Formula	Symmetry	lab value	Method	Result
titanium nitride (TiN)	-	density 5.43 g/cm³ (theoretical (fully dense) value), a = 4.234 Å (rock salt (B1), powder, X-ray diffraction)	DFT (PBEsol)	mass density 5.531 g/cm³; average distance from each atom to its closest neighbor 2.102 Å; a-axis lattice constant 4.204 Å; mean distance between the titanium site and the 6 closest atoms 2.102 Å
matlockite-type BaBrF	P4/nmm	density 4.96 g/cm³ (tetragonal)	DFT (r2SCAN)	mass density 5.13 g/cm³; energy relative to the most stable decomposition products -66 meV/atom; atomization energy per atom 4.86 eV per atom
lithium indium selenide (LiInSe2)	R-3m	LiInSe2 (orthorhombic, Pna21): density 4.47 g/cm³	r²SCAN+rVV10	mass density 5.45 g/cm³; energy relative to the most stable decomposition products 36 meV/atom; atomization energy per atom 3.41 eV per atom
gallium tantalate (GaTaO4)	I41md	-	r²SCAN+rVV10	mass density 8.08 g/cm³; energy relative to the most stable decomposition products 43 meV/atom; atomization energy per atom 6.50 eV per atom
Mn2UO6	P42/mnm	-	r²SCAN+U	mass density 6.67 g/cm³; energy relative to the most stable decomposition products -6 meV/atom
mercurous bromide (HgBr)	I4/mmm	density 7.51 g/cm³	r²SCAN+rVV10	mass density 7.80 g/cm³; energy relative to the most stable decomposition products -61 meV/atom; atomization energy per atom 1.60 eV per atom
barium chlorate (Ba(ClO3)2)	Fdd2	-	DFT (r2SCAN)	mass density 3.31 g/cm³; energy relative to the most stable decomposition products 131 meV/atom; atomization energy per atom 3.28 eV per atom
molybdenum trifluoride (MoF3)	R-3c	density 4.64 g/cm³	r²SCAN+U	mass density 4.47 g/cm³; energy relative to the most stable decomposition products -287 meV/atom
MgAl2HfN4	R3m	-	DFT (r2SCAN)	mass density 5.92 g/cm³; atomization energy per atom 5.88 eV per atom
K2HgSnTe4	I-42m	-	r²SCAN+rVV10	mass density 5.58 g/cm³; energy relative to the most stable decomposition products -24 meV/atom; atomization energy per atom 2.70 eV per atom
PtCu2	Fd-3m	-	DFT (PBEsol)	mass density 14.32 g/cm³; average distance from each atom to its closest neighbor 2.500 Å; a-axis lattice constant 6.685 Å; mean distance between the platinum site and the 16 closest atoms 2.802 Å
strontium selenite (SrSeO3)	P21/m	-	DFT (PBE)	mass density 4.44 g/cm³; energy relative to the most stable decomposition products -100 meV/atom; atomization energy per atom 4.61 eV per atom
HfVSb	I4/mmm	-	DFT (r2SCAN)	mass density 10.13 g/cm³; energy relative to the most stable decomposition products 24 meV/atom; atomization energy per atom 4.94 eV per atom; DOS at the Fermi level 0.47 per eV per atom
Sr3SCl4	P3m1	-	DFT (r2SCAN)	mass density 2.93 g/cm³; energy relative to the most stable decomposition products 60 meV/atom; atomization energy per atom 4.39 eV per atom
BaCo(CO3)2	R-3	-	DFT (r2SCAN)	mass density 4.26 g/cm³; atomization energy per atom 5.79 eV per atom
Y2Cr2O7 pyrochlore	-	-	DFT (r2SCAN)	mass density 5.34 g/cm³; energy relative to the most stable decomposition products 40 meV/atom; atomization energy per atom 6.16 eV per atom